According to r2SCAN, CaFeRuB2 [No. 119] has a magnetization of 0.32 T and a P(EF) of -70 %.
At the r2SCAN level, Co3Al4 [R-3m] shows a magnetization of 0.41 T and a P(EF) of -24 %.
According to r2SCAN, MnPd7P2 [No. 139] has a magnetization of 0.36 T and a P(EF) of 16 %.
According to r2SCAN+rVV10, Tl3Pu2HfS6 [No. 12] has a magnetization of 0.42 T and a P(EF) of 100 %.